Computed values

crystal & symmetry & system & theory & result \\
\hline
CsSrI3 & Pnma & - & r²SCAN & atomic volume 50 Å³/atom \\
body-centered cubic V & - & - & r²SCAN & density of states N(E) averaged over approximately EF ± 0.4 eV 1.508 states/eV per atom \\
rhombohedral Li7N2H & R-3m & - & HSE06 & calculated smallest valence-to-conduction band separation at the same k-point 2.42 eV \\
orthorhombic Cs2Au3In & Pmma & - & PBE & magnetization M 0.0 Bohr magnetons per atom \\
LiMnRe3O12 & P1 & - & r2SCAN+U & magnetization M 0.0 Bohr magnetons per atom \\
trigonal Ni2CoCl6 & P-31m & - & r2SCAN+U & heat of formation -1.1 eV/atom \\
alpha-Ti & - & sheared by +3.6% between the [0001] and [1-100] axes & GFN1-xTB (tight binding) & E_strain 3.336 meV/atom; τ 1.652 GPa \\
cubic LiPdPtBe & F-43m & - & PBEsol & atomic volume 11 Å³/atom \\
trigonal Ir2RhAg & P3m1 & - & r²SCAN & density of states N(E) averaged over approximately EF ± 0.2 eV 0.942 states/eV per atom; mean carrier speed at the Fermi energy 4.672 10⁵ m/s; isotropic shear modulus μ (Hill approximation) 102.2 GPa; VRH-averaged elastic modulus E 269.4 GPa; elastic constant C11 486.2 GPa; elastic constant C12 170.7 GPa \\
Cu3Ir4O12 & Im-3 & - & r²SCAN & crystal density 9.55 g/cm3; atomization energy per atom 4.70 eV/atom; N(EF) 0.69 per eV per atom \\
orthorhombic Cs3Au2I & Cmmm & - & r2SCAN+rVV10 & crystal density 6.28 g/cm3; atomization energy per atom 2.69 eV/atom \\
tetragonal KBaCd3As3 & P4/nmm & - & r²SCAN & atomic volume 27 Å³/atom \\